DFT results

CaNiSi₂ (Cmcm), (1 0 0) facet, terminated by CaNiSi₂ over CaNiSi₂ by DFT-r2SCAN -> directionally averaged tensile surface stress 0.7 N/m
NbCoRuZn (F-43m), (100) surface, ending in half a plane of NbZn over CoRu by DFT-r2SCAN -> directionally averaged tensile surface stress 3.8 N/m
betaII-lithium iron silicate, (0 1 0) facet, terminated by 2 Li over 2 O by r2SCAN+U -> directionally averaged tensile surface stress -0.2 N/m
D022 titanium trialuminide, (1 0 1) facet, terminated by a half layer of Al over Al and Ti by DFT-r2SCAN -> directionally averaged tensile surface stress 1.6 N/m
HfNb₂C₃ (P-3m1), (10-12) facet, terminated by HfNb₂C₃ over HfNb₂C₃ by DFT-r2SCAN -> directionally averaged tensile surface stress 3.3 N/m
SmPt₄In (F-43m), (1 0 0) facet, terminated by a half layer of Sm over 2 Pt by DFT-r2SCAN -> directionally averaged tensile surface stress 2.3 N/m
La₆Ir₂TeSe₃ (C2/m), (1 1 -2) facet, terminated by La₆Ir₂TeSe₃ over La₆Ir₂TeSe₃ by r2SCAN+rVV10 -> directionally averaged tensile surface stress 1.0 N/m
matlockite-type barium fluorochloride (P4/nmm), (1 0 0) facet, terminated by BaClF over BaClF by DFT-r2SCAN -> directionally averaged tensile surface stress 0.1 N/m
VSe₄ (C2/c), (1 1 -1) facet, terminated by 2 Se over Se by r2SCAN+rVV10 -> directionally averaged tensile surface stress 0.0 N/m
NbH (Cccm), (110) surface, ending in half a plane of Nb over NbH2 by DFT-r2SCAN -> directionally averaged tensile surface stress 1.7 N/m
Sr₂Rh (Fm-3m), (1 0 0) facet, terminated by a half layer of Rh over 2 Sr by DFT-r2SCAN -> directionally averaged tensile surface stress -0.9 N/m
scandium monosulfide (P6₃/mmc), (10-10) facet, terminated by S (out of Sc₂S) over 2 Sc (out of Sc₂S) and 2 S by DFT-r2SCAN -> directionally averaged tensile surface stress 0.9 N/m